Sr2MgAg2 [C2/c] by DFT-r2SCAN => magnetic moment 0.00 μB/formula unit
lutetium hafnium oxide (Lu2HfO5) [#9] by DFT-r2SCAN => magnetic moment 0.00 μB/formula unit
copper aluminum fluoride (CuAlF6) [#12] by r²SCAN+rVV10 => magnetic moment 0.00 μB/formula unit
Mn-Ni-Ga compound MnNi5Ga4 [#123] by BEEF-vdW (remark: another spin order may be lower) => magnetic moment 4.28 μB/formula unit
potassium iridium boride (KIr2B2) [#139] by DFT-r2SCAN => magnetic moment 0.00 μB/formula unit
molybdenum chromium boride (MoCrB2) [#38] by DFT-r2SCAN => magnetic moment 0.00 μB/formula unit
Tm2Mo2O7 [P1] by r²SCAN+U (remark: 4f moments left out) => magnetic moment 0.00 μB/formula unit
titanium vanadium tungsten carbide (TiVW2C4) [#166] by DFT-r2SCAN => magnetic moment 0.00 μB/formula unit
LiMgNbO4 [P4322] by DFT-r2SCAN => magnetic moment 0.00 μB/formula unit
GdPd2In [Immm] by MVS (remark: another spin order may be lower) => magnetic moment 7.36 μB/formula unit
potassium uranium technetium oxide (K2UTcO6) [#2] by DFT-r2SCAN => magnetic moment 0.00 μB/formula unit
Hf-Fe-In compound Hf4Fe2In5 [#55] by DFT-r2SCAN => magnetic moment 0.00 μB/formula unit